Calculated properties

| Crystal | Space group | Theory | Result |
|---|---|---|---|
| FeB-type MnB | Pnma | r²SCAN | √⟨v_F²⟩ 3.58 10⁵ m/s; plasma frequency ω_p along a 2.77 eV; plasma frequency along the b axis 2.76 eV; intraband plasma frequency for c-axis polarisation 2.77 eV |
| B2 W0.5Mo0.5 | - | r²SCAN | √⟨v_F²⟩ 7.96 10⁵ m/s; plasma frequency ω_p along a 7.28 eV; plasma frequency along the b axis 7.28 eV; intraband plasma frequency for c-axis polarisation 7.28 eV |
| LaNi3Ge2 | No. 194 | r²SCAN | √⟨v_F²⟩ 4.88 10⁵ m/s; plasma frequency ω_p along a 5.03 eV; plasma frequency along the b axis 5.03 eV; intraband plasma frequency for c-axis polarisation 3.77 eV |
| Ta2WRe | Fm-3m | r²SCAN | √⟨v_F²⟩ 8.57 10⁵ m/s |
| thiospinel Ni2CoS4 | - | r²SCAN | √⟨v_F²⟩ 3.27 10⁵ m/s; plasma frequency ω_p along a 2.69 eV; plasma frequency along the b axis 2.69 eV; intraband plasma frequency for c-axis polarisation 2.69 eV |
| Ba4Hf3TaO12 | Im-3m | r²SCAN | √⟨v_F²⟩ 4.16 10⁵ m/s; plasma frequency ω_p along a 2.55 eV; plasma frequency along the b axis 2.55 eV; intraband plasma frequency for c-axis polarisation 2.55 eV |
| Ca3AgSn3 | C2/m | r²SCAN | √⟨v_F²⟩ 5.25 10⁵ m/s; plasma frequency ω_p along a 2.28 eV; plasma frequency along the b axis 3.42 eV; intraband plasma frequency for c-axis polarisation 1.50 eV |
| LiNi5Ge3 | No. 193 | r²SCAN | √⟨v_F²⟩ 4.10 10⁵ m/s; plasma frequency ω_p along a 4.68 eV; plasma frequency along the b axis 4.68 eV; intraband plasma frequency for c-axis polarisation 3.87 eV |
| SrAl2Si2 | No. 164 | r²SCAN | √⟨v_F²⟩ 3.88 10⁵ m/s; plasma frequency ω_p along a 1.37 eV; plasma frequency along the b axis 1.37 eV; intraband plasma frequency for c-axis polarisation 0.71 eV |